Computed values

Calculations on pyrochlore-type lanthanum zirconate (110) on a cubic beryllium selenide (110) substrate with r²SCAN+rVV10 yield a work of separation of 1.06 J m⁻², a shortest distance across the interface of 1.54 Å and an interface dipole Δ of -1.75 eV.

With r²SCAN with HSE06 band edges, we obtain for N on O's site in tetragonal LaVO4 (I41/amd) a ZPL (h⁺ capture at q = -1) of 2.30 eV, a relaxation energy for hole capture in charge state -1 of 0.92 eV, a mean phonon energy E_ph for capture of a hole by the -1 charge state of 70 meV, a lower bound on the electron–phonon coupling strength (Huang–Rhys S) for hole capture at defect charge -1 of 13.2, a classical energy barrier for hole capture by multiphonon emission at charge -1 of 0.52 eV and a luminescence band maximum for radiative capture of a hole by the defect with charge -1 of 1.38 eV.

With DFT (r2SCAN), we obtain for Ca2Rh3PtSn4 (P-4m2, #115) a L* (CIELAB colour) of 78, a colour parameter a* of 3, a CIELAB yellow-blue coordinate b* of 9 and a metric chroma C*_ab of 9.

With DFT (PBEsol), we obtain for SrMg2O3 (Immm) a mass per unit volume of 4.194 g/cm^3, an avg. NN distance r_NN of 2.123 Å, an a-axis length of 3.334 Å, a cell length b of 4.140 Å, a lattice constant c of 10.57 Å and an avg. NN distance at the Sr site (8 neighbors) of 2.673 Å.

With r²SCAN shifted to the HSE06 gap, we obtain for Li2InGaO4 (P2/m, #10) a static index of refraction (electronic only) of 1.87, a high-frequency dielectric constant of 3.50, an optical constant n at 589 nm of 1.90, a birefringence Δn at long wavelengths of 0.068, a refractive-index anisotropy at 589 nm of 0.072 and an Abbe number V_d of 42.

With r²SCAN+rVV10, we obtain for Ba8Sb4H2O (I4/mmm) (remark: has imaginary modes) a largest imaginary phonon frequency of -93 1/cm, an ω_max of 896 1/cm and a frequency of the uppermost LO branch as q → 0 of 896 1/cm.

Calculations on YPt2Zn4(110) surface (P4_2/mnm, #136) with DFT (r2SCAN) yield an E_surf of 1.19 J m⁻².

Calculations on Zr5Co (Cmmm) with PET-OMat-S (machine-learned potential) yield an E_f of -0.06 eV per atom.

Calculations on F-43m GaAs(110) on Fm-3m ZrO2(110) with r²SCAN+rVV10 yield a work of separation of 0.74 J m⁻², a shortest distance across the interface of 1.80 Å and an interface dipole Δ of 1.43 eV.

With hybrid DFT (HSE06), we obtain for the oxygen self-interstitial in Ba2(BO3)Br (P-3m1, #164) (remark: further charges may be stable) a charge-state transition level (−1/0) referenced to the VBM of 2.14 eV, a charge-state transition level (−1/0) under the CBM of 2.75 eV, a charge-state transition level (−2/−1) referenced to the VBM of 2.21 eV and a charge-state transition level (−2/−1) under the CBM of 2.68 eV.

With hybrid DFT (HSE06), we obtain for C4H12CaO10(001) surface (P-1, #2) (O termination above H, from the bulk band edges) a conduction band minimum below the vacuum level of 1.68 eV.

Calculations on K2UZrS6 (P2_1/c, #14) with r²SCAN+rVV10 yield a magnitude of e²qQ/h at the Zr site of 0.569 MHz and a highest Zr NQR frequency of 0.157 MHz.

Calculations on SrCaFeO4 (I4mm, #107) with r²SCAN+U yield a density of electronic states at ε_F of 0.087 per eV per atom.

With DFT (r2SCAN), we obtain for RbNaInF5 (C2/c, #15) a Rb 4p orbital occupancy per atom of 6.0, a normalized first moment of the occupied Rb 4p projected density of states about the VBM of -6.49 eV, an In 5s orbital occupancy per atom of 0.4, a normalized first moment of the occupied In 5s projected density of states about the VBM of -3.68 eV, an In 5p orbital occupancy per atom of 0.5 and a normalized first moment of the occupied In 5p projected density of states about the VBM of -1.98 eV.

Calculations on Cs5TlSc2(BO3)4 (P1, #1) with DFT (r2SCAN) yield a mass per unit volume of 4.26 g/cm^3, a decomposition energy ΔE_d (compound minus competing phases) of 10 meV/atom and an energy of cohesion of 5.58 eV per atom.

With r²SCAN+rVV10, we obtain for InBrCl2 (C2/m, #12) a vertical energy gap from the conduction band edge to the next band up of 0.69 eV, a minimum VB1–VB2 splitting over states near the VBM of 0.02 eV, a minimum eigenvalue of the hole effective-mass tensor of 0.92 m_e, an effective hole mass m_h* along the direction of largest mass of 5.09 m_e, an abs(E_v↑ − E_v↓) of 0.00 eV and a splitting between the top two valence bands at the VBM of 0.16 eV.